Task: estimate the r2SCAN result for Hf4 S8 Y1 (R-3m).
Answer: Drude plasma energy ħΩ_p 3.65 eV, Fermi-surface rms average of v_F 6.47 ×10⁵ m/s, product of resistivity and mean free path 24.5 ×10⁻¹⁶ Ω m², lowest plasma frequency ω_p 2.11 eV, plasma frequency along the direction where it is highest 4.21 eV and product of bulk resistivity and mean free path (ρ_0λ) along the optimal axis 18.3 ×10⁻¹⁶ Ω m²